Compound	Symmetry	System	Theory	Result
TiSiSb	P4/nmm	-	PBEsol+DMFT	γ$_{el}$ 3.549 mJ/(mol K²)
ScTiP	P4/nmm	-	r²SCAN	E_above_hull 0.0 meV atom⁻¹; cohesive energy (E$_{coh}$) 5.28 eV atom⁻¹; N(E$_{F}$) 0.65 per eV per atom; Sommerfeld parameter γ from the bare DOS at E$_{F}$ 4.62 mJ/(mol K²); ρ$_{calc}$ 4.12 g/cm^3
ScCuSi	P-62m	-	r²SCAN	constant-volume heat capacity at 50 K 12.0 J/(mol K); constant-volume heat capacity at 100 K 36.3 J/(mol K); constant-volume heat capacity at 200 K 59.7 J/(mol K); constant-volume heat capacity at 298 K 67.2 J/(mol K); constant-volume heat capacity at 600 K 72.9 J/(mol K); constant-volume heat capacity at 1000 K 74.1 J/(mol K)
Hf$_{6}$AuSn	Pm$\bar{3}$	-	r²SCAN	E_above_hull 33 meV atom⁻¹; cohesive energy (E$_{coh}$) 5.89 eV atom⁻¹; N(E$_{F}$) 0.51 per eV per atom; Sommerfeld parameter γ from the bare DOS at E$_{F}$ 9.60 mJ/(mol K²); ρ$_{calc}$ 13.85 g/cm^3; formation energy with SOC -0.298 eV atom⁻¹
Lu$_{2}$Ni$_{3}$B$_{6}$	Cmmm	-	r²SCAN	E_above_hull 0.0 meV atom⁻¹; cohesive energy (E$_{coh}$) 6.06 eV atom⁻¹; N(E$_{F}$) 0.34 per eV per atom; Sommerfeld parameter γ from the bare DOS at E$_{F}$ 8.9 mJ/(mol K²); ρ$_{calc}$ 8.87 g/cm^3
Sc2ZrNiCu2Ga3	Amm2	-	r²SCAN	E_above_hull 32 meV atom⁻¹; cohesive energy (E$_{coh}$) 4.43 eV atom⁻¹; N(E$_{F}$) 0.44 per eV per atom; Sommerfeld parameter γ from the bare DOS at E$_{F}$ 9.45 mJ/(mol K²); ρ$_{calc}$ 6.69 g/cm^3
Ba$_{2}$OTe	P4/nmm	-	r²SCAN	entropy S at T = 298.15 K 169.76 J/(mol K)
Ca$_{2}$NiPtGa	Imm2	pressurized to 6 GPa	PBEsol+DMFT	γ$_{el}$ 5.460 mJ/(mol K²)
Mn$_{4}$Ni$_{5}$Si$_{3}$	Amm2	-	r²SCAN	E_above_hull 37 meV atom⁻¹; cohesive energy (E$_{coh}$) 4.63 eV atom⁻¹; N(E$_{F}$) 0.48 per eV per atom; Sommerfeld parameter γ from the bare DOS at E$_{F}$ 13.6 mJ/(mol K²); ρ$_{calc}$ 6.88 g/cm^3
Tl$_{2}$SiSe$_{3}$	P$\bar{1}$	-	r2SCAN+rVV10	vibrational entropy at 50 K 75.6 J/(mol K); vibrational entropy at 100 K 143.4 J/(mol K); vibrational entropy at 200 K 228.0 J/(mol K); vibrational entropy at 298 K 282.6 J/(mol K); vibrational entropy at 600 K 383.4 J/(mol K); vibrational entropy at 1000 K 459.0 J/(mol K)
La12Y3In	P4/mmm	-	r²SCAN	E_above_hull 5 meV atom⁻¹; cohesive energy (E$_{coh}$) 3.96 eV atom⁻¹; N(E$_{F}$) 0.83 per eV per atom; Sommerfeld parameter γ from the bare DOS at E$_{F}$ 31.2 mJ/(mol K²); ρ$_{calc}$ 5.82 g/cm^3
PtV$_{2}$S$_{6}$	C2/m	-	r2SCAN+rVV10	E_above_hull 50 meV atom⁻¹; cohesive energy (E$_{coh}$) 4.64 eV atom⁻¹; N(E$_{F}$) 0.18 per eV per atom; Sommerfeld parameter γ from the bare DOS at E$_{F}$ 3.87 mJ/(mol K²); ρ$_{calc}$ 5.01 g/cm^3; formation energy with SOC -0.809 eV atom⁻¹